With r²SCAN+U, we obtain for Ti(SO3)2 (P21/c) (temperature: 300 K) a phonon frequency at 90% of cumulative κ_lat (grain size 100 nm) of 391 1/cm.
Calculations on double perovskite K2NaAlH6 (temperature: 300 K) with r2SCAN yield a phonon frequency at 50% of cumulative κ_lat (grain size 100 nm) of 86 1/cm and a phonon frequency at 90% of cumulative κ_lat (grain size 100 nm) of 241 1/cm.
Calculations on Ca3Mg2Cu2As4 (P-3m1) (temperature: 300 K) with r2SCAN yield a phonon frequency at 50% of cumulative κ_lat (grain size 100 nm) of 82 1/cm and a phonon frequency at 90% of cumulative κ_lat (grain size 100 nm) of 145 1/cm.
Calculations on Na2AuSb (Cmcm) (temperature: 300 K) with r²SCAN+rVV10 yield a phonon frequency at 50% of cumulative κ_lat (grain size 100 nm) of 30 1/cm and a phonon frequency at 90% of cumulative κ_lat (grain size 100 nm) of 132 1/cm.
With r2SCAN, we obtain for LiScSiO4 (Pnma) (at 300 K) a phonon frequency at 50% of cumulative κ_lat (grain size 100 nm) of 99 1/cm and a phonon frequency at 90% of cumulative κ_lat (grain size 100 nm) of 275 1/cm.
With r²SCAN+rVV10, we obtain for La2OTe2 (Ibam) (at 300 K) a phonon frequency at 50% of cumulative κ_lat (grain size 100 nm) of 51 1/cm and a phonon frequency at 90% of cumulative κ_lat (grain size 100 nm) of 130 1/cm.
With r2SCAN, we obtain for MoO3 (Pna21) (temperature: 600 K) a phonon frequency at 50% of cumulative κ_lat (grain size 100 nm) of 131 1/cm and a phonon frequency at 90% of cumulative κ_lat (grain size 100 nm) of 705 1/cm.
With r2SCAN, we obtain for CoSbS (P213) (at 600 K) a phonon frequency at 50% of cumulative κ_lat (grain size 100 nm) of 85 1/cm and a phonon frequency at 90% of cumulative κ_lat (grain size 100 nm) of 131 1/cm.
Calculations on Sr2RhO4 (I41/acd) (temperature: 300 K) with r2SCAN yield a phonon frequency at 50% of cumulative κ_lat (grain size 100 nm) of 71 1/cm and a phonon frequency at 90% of cumulative κ_lat (grain size 100 nm) of 239 1/cm.
With r2SCAN, we obtain for ν-DyBO3 (P-1) (temperature: 600 K) a phonon frequency at 50% of cumulative κ_lat (grain size 100 nm) of 66 1/cm and a phonon frequency at 90% of cumulative κ_lat (grain size 100 nm) of 273 1/cm.
Calculations on Ba2LaAsO6 (Fm-3m) (at 300 K) with r2SCAN yield a phonon frequency at 50% of cumulative κ_lat (grain size 100 nm) of 114 1/cm and a phonon frequency at 90% of cumulative κ_lat (grain size 100 nm) of 239 1/cm.
Calculations on SrMgGe (Pnma) (temperature: 300 K) with r2SCAN yield a phonon frequency at 50% of cumulative κ_lat (grain size 100 nm) of 66 1/cm and a phonon frequency at 90% of cumulative κ_lat (grain size 100 nm) of 114 1/cm.
With r2SCAN, we obtain for CaMnOS (Cmc21) (temperature: 300 K) a phonon frequency at 50% of cumulative κ_lat (grain size 100 nm) of 80 1/cm and a phonon frequency at 90% of cumulative κ_lat (grain size 100 nm) of 215 1/cm.
Calculations on MgCrO4 (C2/m) (temperature: 300 K) with r2SCAN yield a phonon frequency at 50% of cumulative κ_lat (grain size 100 nm) of 123 1/cm and a phonon frequency at 90% of cumulative κ_lat (grain size 100 nm) of 339 1/cm.
Calculations on Ba2GaSnAs (P21/m) (at 300 K) with r²SCAN+rVV10 yield a phonon frequency at 50% of cumulative κ_lat (grain size 100 nm) of 41 1/cm and a phonon frequency at 90% of cumulative κ_lat (grain size 100 nm) of 82 1/cm.
Calculations on perovskite KMgF3 (temperature: 300 K) with r2SCAN yield a phonon frequency at 50% of cumulative κ_lat (grain size 100 nm) of 165 1/cm and a phonon frequency at 90% of cumulative κ_lat (grain size 100 nm) of 329 1/cm.